{"formula": "monoclinic KBS4O12Cl4", "sg": "Cc", "xc": "r²SCAN", "unit cell volume (88 atoms) [Å³]": 1667}
{"formula": "hexagonal CaNbB4", "sg": "P6/mmm", "xc": "optB88-vdW", "unit cell volume [Å³]": 63.15, "number of atoms in the cell": 6, "volume per atom [Å³]": 10.52}